DFT results

Mg2TeSe in P-4m2 by r²SCAN+rVV10 -> unit cell volume 118.1 Å³, number of formula units Z 1, volume per atom 29.53 Å³